Simulation summary

Lu$_{2}$OSeF$_{2}$ (space group R$\bar{3}$m) | PBEsol | unit-cell volume (hexagonal axes): 522.1 Å³ | number of atoms in the cell: 36
Hg$_{2}$CdS$_{3}$ (space group Cmc2$_{1}$) | r2SCAN+rVV10 | unit-cell volume (Z = 4): 610.1 Å³
ZrPtPd2 (space group Cmcm) | r2SCAN | unit-cell volume: 258.4 Å³ | number of atoms in the cell: 16
LiBaTeF (space group P4/nmm) | r2SCAN+rVV10 | unit-cell volume: 194.6 Å³ | number of atoms in the cell: 8 | volume per atom: 24.32 Å³
AlGa$_{3}$NAs$_{3}$ (space group Pm) | PBEsol | unit-cell volume: 153.9 Å³ | number of atoms in the cell: 8
Pb3S2Se (space group P63/mmc) | PET-OMat-S (machine-learned potential) | unit-cell volume (12 atoms): 411.7 Å³ | volume per atom: 34.30 Å³
In$_{2}$AlPSb$_{2}$ (space group P3m1) | PW91 | unit-cell volume: 187.8 Å³ | number of formula units Z: 1
FeScO3 (space group R32) | rigid-ion Morse (force field) (remark: not the ground state) | unit-cell volume (hexagonal axes, 30 atoms): 322.1 Å³
CdHgS2 (space group R3m) | vdW-DF-C09 | unit-cell volume (hexagonal axes, 24 atoms): 608.5 Å³ | volume per atom: 25.35 Å³
TiNbPt$_{14}$ (space group P$\bar{1}$) | HSE06 | unit-cell volume: 242.9 Å³ | number of formula units Z: 1 | volume per atom: 15.18 Å³
Pd$_{3}$Ag (space group Pmm2) | HSEsol+SOC | unit-cell volume (4 atoms): 60.09 Å³
Mg5ZnSn6Sb12 (space group I-4) | r2SCAN | unit-cell volume: 1641 Å³ | number of formula units Z: 2 | volume per atom: 34.18 Å³
C$_{3}$H$_{3}$F$_{3}$NNaO$_{3}$S (space group Pnma) | r2SCAN+rVV10 | unit-cell volume (60 atoms): 716.4 Å³
Cs$_{2}$SnI$_{6}$ double perovskite | revTPSS | unit-cell volume: 1671 Å³ | number of formula units Z: 4
Ti$_{2}$CoAuP$_{2}$ (space group Pmn2$_{1}$) | PET-OMat-S (machine-learned potential) | unit-cell volume: 170.3 Å³ | number of formula units Z: 2 | volume per atom: 14.19 Å³
Ge$_{2}$SnS$_{2}$Te (space group P3m1) | rev-vdW-DF2 | unit-cell volume (6 atoms): 151.3 Å³
Sc$_{4}$Se$_{3}$O$_{4}$ (space group Amm2) | r2SCAN | unit-cell volume: 337.2 Å³ | number of atoms in the cell: 22
BaAu$_{2}$Sn (space group R$\bar{3}$m) | PBEsol | unit-cell volume (hexagonal axes): 323.6 Å³ | number of formula units Z: 3
NiPd$_{3}$Te$_{6}$ (space group R3m) | MACE-MPA-0 (machine-learned potential) | unit-cell volume (hexagonal axes, 30 atoms): 728.2 Å³
Cd$_{2}$Sn$_{2}$As$_{3}$N (space group C2) | r2SCAN+rVV10 | unit-cell volume: 386.2 Å³ | number of formula units Z: 2
Mg$_{3}$SeTe$_{2}$ (space group P3m1) | PET-OMAD-S+D3(BJ) (machine-learned potential) | unit-cell volume: 355.6 Å³ | number of atoms in the cell: 12
Na$_{2}$VMoO$_{6}$ (space group P1) | r2SCAN+U | unit-cell volume: 111.1 Å³ | number of atoms in the cell: 10
Mg$_{2}$CdNd (space group Fm$\bar{3}$m) | HSE12 | unit-cell volume (16 atoms): 410.8 Å³
Ag2In (space group P63/mmc) | PBEsol | unit-cell volume: 110.6 Å³ | number of atoms in the cell: 6
SiC (space group I2$_{1}$2$_{1}$2$_{1}$) | r2SCAN | unit-cell volume: 175.7 Å³ | number of atoms in the cell: 16 | volume per atom: 10.98 Å³
Li3Mn2Cl8 (space group C2/m) | r2SCAN+U | unit-cell volume (Z = 2): 540.5 Å³
PtCu4 (space group I4/m) | HSE06 | unit-cell volume (10 atoms): 127.0 Å³ | volume per atom: 12.70 Å³
zincblende InP (space group F$\bar{4}$3m) | SCAN | unit-cell volume (Z = 4): 204.5 Å³
Zr$_{2}$Ru$_{3}$NiSi$_{2}$Ge (space group Amm2) | PBEsol | unit-cell volume (18 atoms): 267.5 Å³
Ca3BeN2O (space group P4/mmm) | PBEsol | unit-cell volume: 98.08 Å³ | number of atoms in the cell: 7
LiAlO$_{2}$ (space group P4$_{1}$2$_{1}$2) | r2SCAN | unit-cell volume (Z = 4): 166.2 Å³
Y$_{5}$CS$_{5}$ (space group C2/m) | r2SCAN | unit-cell volume (22 atoms): 486.8 Å³